* K3Ca2La3S8 (R-3m), element: Ca: r²SCAN, harmonic upper edge divided by lower edge of the lowest-frequency gap in the r2SCAN phonon spectrum (set to 1 without a gap) 1, DFT-r2SCAN zero point energy 30.0 meV atom⁻¹, r2SCAN vibrational entropy at 298 K 544 J/(mol K), Ca phonon band center from r2SCAN 135 cm^-1, r²SCAN average force constant of calcium 47 N/m, square root of the one-axis MSD of calcium atoms at 0 K calculated with the r²SCAN functional 0.0585 angstrom
* Tl2SrI4 (thallium strontium iodide) (I4/mmm, tetragonal): r²SCAN+rVV10, harmonic upper edge divided by lower edge of the lowest-frequency gap in the r2SCAN phonon spectrum (set to 1 without a gap) 1, DFT-r2SCAN zero point energy 10.8 meV atom⁻¹, r2SCAN vibrational entropy at 298 K 413.7 J/(mol K)
* LiLaSb (lithium lanthanum antimonide) (F-43m, cubic): r²SCAN, harmonic upper edge divided by lower edge of the lowest-frequency gap in the r2SCAN phonon spectrum (set to 1 without a gap) 1.17, DFT-r2SCAN zero point energy 32.3 meV atom⁻¹, r2SCAN vibrational entropy at 298 K 111.3 J/(mol K)
* Cs2K2CdP2 (cesium potassium cadmium phosphide) (R-3m, rhombohedral), element: K: r²SCAN+rVV10, harmonic upper edge divided by lower edge of the lowest-frequency gap in the r2SCAN phonon spectrum (set to 1 without a gap) 1.13, DFT-r2SCAN zero point energy 19.8 meV atom⁻¹, r2SCAN vibrational entropy at 298 K 340.2 J/(mol K), K phonon band center from r2SCAN 92 cm^-1, r²SCAN average force constant of potassium 22 N/m, square root of the one-axis MSD of potassium atoms at 0 K calculated with the r²SCAN functional 0.074 angstrom